triclinic C22H32N2NiO10 (space group #1)
functional: r²SCAN+rVV10
other spins edge below the valence band top: 0.10 eV
other spins edge above the conduction band bottom: 0.88 eV

Lu2Co(SO4)2(TeO3)2 (space group P-1)
functional: r²SCAN+U
other spins edge below the valence band top: 0.13 eV
other spins edge above the conduction band bottom: 0.33 eV

monoclinic BaSr2F8 (space group #8)
functional: r2SCAN meta-GGA
other spins edge below the valence band top: 0.04 eV
other spins edge above the conduction band bottom: 6.70 eV

monoclinic BaCuNpSe3 (space group #11)
functional: r²SCAN+rVV10
other spins edge below the valence band top: 1.05 eV
other spins edge above the conduction band bottom: 0.33 eV

triclinic CoV5O12 (space group #1)
functional: r²SCAN+U
other spins edge below the valence band top: 1.99 eV
other spins edge above the conduction band bottom: 0.29 eV

triclinic C4H14N2O10S2V (space group #2)
functional: r²SCAN+U+rVV10
other spins edge below the valence band top: 1.33 eV
other spins edge above the conduction band bottom: 0.72 eV

monoclinic BaCuPdF6 (space group #5)
functional: r²SCAN+U
other spins edge below the valence band top: 0.29 eV
other spins edge above the conduction band bottom: 0.05 eV

monoclinic BaCa2VF8 (space group #10)
functional: r²SCAN+U
other spins edge below the valence band top: 4.68 eV
other spins edge above the conduction band bottom: 0.13 eV

trigonal CsGeVCl6 (space group #149)
functional: r²SCAN+U+rVV10
other spins edge below the valence band top: 0.51 eV
other spins edge above the conduction band bottom: 1.42 eV

BaGdCl5 (space group C2/c)
functional: r²SCAN+rVV10
other spins edge below the valence band top: 0.06 eV
other spins edge above the conduction band bottom: 0.87 eV

monoclinic ZnMnTa2O8 (space group #5)
functional: r²SCAN+U
other spins edge below the valence band top: 0.09 eV
other spins edge above the conduction band bottom: 1.00 eV

rhombohedral Na2TlUCl6 (space group #146)
functional: r²SCAN+U
other spins edge below the valence band top: 2.40 eV
other spins edge above the conduction band bottom: 0.07 eV

monoclinic EuAsO2Cl (space group #11)
functional: r2SCAN meta-GGA
other spins edge below the valence band top: 3.33 eV
other spins edge above the conduction band bottom: 0.07 eV

monoclinic Ac2MgCrO6 (space group #14)
functional: r²SCAN+U
other spins edge below the valence band top: 0.66 eV
other spins edge above the conduction band bottom: 1.47 eV

rhombohedral Rb3PaNp3S8 (space group #166)
functional: r²SCAN+rVV10
other spins edge below the valence band top: 2.59 eV
other spins edge above the conduction band bottom: 0.47 eV

K2Ce2VS6 (space group C2/m)
functional: r²SCAN+rVV10
other spins edge below the valence band top: 1.23 eV
other spins edge above the conduction band bottom: 0.32 eV

cubic Ac2CoMnO6 (space group #225)
functional: r²SCAN+U
other spins edge below the valence band top: 0.17 eV
other spins edge above the conduction band bottom: 0.82 eV

rhombohedral KV(SO4)2 (space group #148)
functional: r²SCAN+U
other spins edge below the valence band top: 1.50 eV
other spins edge above the conduction band bottom: 1.31 eV

orthorhombic EuCl2 (space group #62)
functional: r²SCAN+rVV10
other spins edge below the valence band top: 4.08 eV
other spins edge above the conduction band bottom: 0.50 eV